crystal  space group  functional  result
Al1 In1 Li2  Fm$\bar{3}$m  DFT-PBEsol  unit cell volume 269.1 Å³; number of formula units Z 4
Ag2 I4 Zn1  I$\bar{4}$  r²SCAN+rVV10  cell volume V 480.5 Å³; number of atoms in the cell 14; volume per atom 34.32 Å³
C1 N5 Nb1 Ti5  P3m1  HSE03  unit cell volume (12 atoms) 115.6 Å³
Au1 Sb1 Sr2  Fm$\bar{3}$m  r²SCAN+D3(BJ)  conventional cell volume (Z = 4) 479.7 Å³
Br3 H1 S3 Zr2  Cm  r²SCAN+rVV10  unit cell volume (Z = 2) 451.8 Å³
Co2 Fe5 Mn1  I4/mmm  MEAM (force field)  volume of the conventional unit cell 187.1 Å³; number of atoms in the cell 16
As1 Nb1 O4  Pmn2$_1$  MACE-MPA-0+D3(BJ) (machine-learned potential)  conventional cell volume (Z = 2) 181.2 Å³; volume per atom 15.10 Å³
In1 Sb1  -  DFT-PBEsol  volume of the conventional unit cell (Z = 4) 274.9 Å³
K1 Na1 S1  Pnma  DFT (r2SCAN)  cell volume V (12 atoms) 412.1 Å³
La2 O2 Te1  I4/mmm  MACE-MPA-0 (machine-learned potential)  unit cell volume (10 atoms) 222.3 Å³
KSnBr3  R3c  hybrid DFT (HSE06)  conventional cell volume (hexagonal axes) 1216 Å³; number of formula units Z 6
B2 Co1 La1  Cc  DFT-PBEsol  unit-cell volume 234.0 Å³; number of atoms in the cell 16
N2 O1 Sc1 Ta1  P4mm  WC  volume of the conventional unit cell (5 atoms) 68.78 Å³
Ba3 O1 Te2  Pnma  r²SCAN+rVV10  conventional cell volume (24 atoms) 871.9 Å³
F6 Mg1 Pd1  P312  DFT (r2SCAN)  unit cell volume 91.84 Å³; number of formula units Z 1; volume per atom 11.48 Å³
Ta1 W8  I4/mmm  EAM (force field)  volume of the unit cell 288.6 Å³; number of atoms in the cell 18; volume per atom 16.03 Å³